When TlAl2ClF6 (P4bm) is calculated with DFT (r2SCAN), the volume of the unit cell (20 atoms) is 286.2 Å³ and the volume per atom is 14.31 Å³. We ran DFT (r2SCAN) on CsLi₁₇Nb₁₈O₃₆ (No. 6) and found that its volume of the unit cell is 726.5 Å³ and its number of formula units Z is 1.